When C10H13BiCl2O2 [P-1] is calculated with r²SCAN+rVV10, the bulk modulus is 13 GPa. We ran r²SCAN on Y3Mg2Sb3O14 [#166] and found that its bulk modulus is 173 GPa. We ran r²SCAN on AgAuAl2O4 [P-6m2] and found that its bulk modulus is 184 GPa. We ran PET-OMAD-S (machine-learned potential) on BaLa3Pd [#221] and found that its bulk modulus is 39 GPa.